Simulation summary

[r2SCAN+rVV10 with HSE06 band edges] hexagonal BN(0001)/trigonal B2O3(01-11) interface: VBM of BN relative to B2O3 = 2.77 eV, CBM of BN relative to B2O3 = -0.223 eV
[r2SCAN+SOC] AgCu2SbS4 in I-42m, no. 121, p-type carriers (remark: The undoped crystal's own electrons and holes change the coefficient by 10 μV/K or more up to 10¹⁹ per cm³ at 300 K, up to 10²⁰ at 600 K and up to 10²⁰ at 900 K, and the second set's often at heavier doping and lower temperature too. Those values, of which some even have their sign reversed, hang on the gap, and on giving electrons and holes the same relaxation time. r2SCAN usually makes a gap too narrow. HSE06 gives these bands a gap of 0.72 eV): peak τ-scaled power factor σS²/τ at 300 K under the constraint abs(S) ≥ 100 μV K⁻¹ = 14 ×10¹⁰ W/(m K² s)
[DFT (r2SCAN)] ordered Sr0.25Ca0.75Ge0.25Si0.75 in Pmm2, no. 25: enthalpy of formation = -0.62 eV per atom
[DFT (r2SCAN)] RuRh2In4 in I4/mmm, no. 139: real part of the relative permittivity at 633 nm = -3.3, imaginary part of the dielectric function at 633 nm = 20
[r2SCAN+rVV10 shifted to the HSE06 gap] C13H11FO4 in P-1, no. 2: refractive index at 589 nm at 50° to the c axis = 1.55, refractive index at 589 nm at 43° to the c axis = 1.80, principal refractive index at 589 nm (34° from b) = 2.09
[r2SCAN+rVV10] Sc2SiSe in I4_1/amd, no. 141: net magnetization = 0.00 μB per atom
[DFT (r2SCAN)] CuHg2ScSe4 in I-4, on the lattice of CuHg2AlSe4 (remark: without LO-TO splitting): ω_max(Γ) = 297 cm⁻¹
[DFT (r2SCAN)] Y2MgGa in P4/mmm: unscreened plasma frequency = 2.95 eV, rms electron group velocity at EF = 4.12 ×10⁵ m/s, ρλ = 24.9 ×10⁻¹⁶ Ω m², plasma frequency along the direction where it is lowest = 2.94 eV, ωp,max = 2.96 eV, ρ0λ along the best axis = 24.4 ×10⁻¹⁶ Ω m²
[DFT (r2SCAN)] Sr2WO5 in C2/c, no. 15: second-order elastic constant C11 = 177 GPa, second-order elastic constant C12 = 36.2 GPa, second-order elastic constant C13 = 71.6 GPa, second-order elastic constant C22 = 154 GPa, second-order elastic constant C23 = 52.4 GPa, second-order elastic constant C33 = 238 GPa
[revPBE] Ga4SnS7 in Pc, no. 7: enthalpy of formation = -0.62 eV per atom
[DFT (r2SCAN)] Ba3Pt7Cu2 in R-3m, no. 166: Fermi-level DOS projected onto Ba 5d orbitals (per eV per Ba atom) = 0.15, Fermi-level DOS projected onto Pt 5d orbitals (per eV per Pt atom) = 0.41, Fermi-level DOS projected onto Cu 3d orbitals (per eV per Cu atom) = 0.14
[r2SCAN+U] Sr6InCr(BO3)6 in R-3, no. 148, at 600 K: upper cut-off frequency enclosing 50% of the integrated spectral thermal conductivity κ(ω) = 56 cm⁻¹, upper cut-off frequency enclosing 90% of the integrated spectral thermal conductivity κ(ω) = 149 cm⁻¹
[AMSET without the carriers' screening of phonons (r2SCAN's bands fitted to HSE06's, with spin-orbit coupling)] AgZn2GaO4 in I-42m, no. 121: AMSET-calculated hole mobility μh at 600 K = 1 cm²/(V s), AMSET power factor S²σ at optimal hole doping at 600 K = 3.2 μW/(cm K²), AMSET thermopower at 600 K for 10¹⁹ cm⁻³ hole doping = 600 μV K⁻¹, dimensionless figure of merit at 600 K, optimized over hole concentration, for an assumed phonon thermal conductivity = 0.18, AMSET hole mobility along the second-best axis at 600 K = 1 cm²/(V s), hole POP scattering rate at 600 K (undoped crystal) = 560.3 per ps
[DFT (r2SCAN)] CaCuAu in C2/m, no. 12 (remark: metallic, and in good metals electrons carry most of the heat): B/G = 2.77, longitudinal wave speed cL = 3.59 km/s, vt = 1.77 km/s, mean sound velocity vm = 1.99 km/s, Debye temperature TD = 218 K, glass limit of κ_lat = 0.54 W/(m·K)
[DFT (r2SCAN)] Zr2CuSi2 in C2/m: bulk modulus = 153 GPa
[DFT (r2SCAN)] Zr2NbIn in P4/mmm, no. 123: second-order elastic constant C11 = 156 GPa, second-order elastic constant C12 = 99.5 GPa, second-order elastic constant C13 = 86.6 GPa, second-order elastic constant C33 = 135 GPa, second-order elastic constant C44 = 58.2 GPa, second-order elastic constant C66 = 59.6 GPa
[r2SCAN+U] Ba4MnSn3O12 in Im-3m, no. 229: Curie–Weiss temperature = 1.1 K
[DFT (r2SCAN)] MgHfF6 in Fm-3m, no. 225 (remark: has imaginary modes; without LO-TO splitting): ω_max(Γ) = 668 cm⁻¹
[DFT (r2SCAN)] CePa2O7 in R-3m: EFG Vzz (Ce) = -5.60 ×10²¹ V/m², Ce quadrupolar asymmetry parameter ηQ = 0.00, EFG Vzz (Pa) = 0.58 ×10²¹ V/m², Pa quadrupolar asymmetry parameter ηQ = 0.00
[r2SCAN+rVV10] Rb2U2TiSe6 in C2/m, no. 12: magnetization = 0.20 T, spin polarization at EF = 100 %
[hybrid DFT (HSE06)] W3Ge4Si2 in C222 (remark: doubtful): calculated minimum direct energy gap = 0.916 eV
[DFT-PBEsol] Sr2AuSb in Fm-3m, no. 225: lowest Γ-point phonon frequency excluding acoustic modes (imaginary reported as negative) = 44.93 cm⁻¹, lattice thermal conductivity at 300 K, averaged over x, y and z = 0.788 W/(m·K), orientation-averaged phonon thermal conductivity at 300 K for isotopically pure material = 0.789 W/(m·K)
[DFT (r2SCAN)] Nb6RuZn(211) surface in Pm-3, no. 200: surface energy σ = 2.55 J m⁻²
[r2SCAN+SOC] ordered ZnTe0.5Se0.5 in I-42d, no. 122: VB split-off energy = 0.63 eV, spin-orbit-induced spin splitting in the valence band = 0.00 meV, CB spin splitting = 0.00 meV